DFT results

With r2SCAN, we obtain for AgGaS₃Zn in Cm, #8 a unit cell volume of 250.4 Å³ and a number of atoms in the cell of 12.

Calculations on CsAuH4 in I4/mcm with r²SCAN+rVV10 yield a unit cell volume (24 atoms) of 445.4 Å³ and a volume per atom of 18.56 Å³.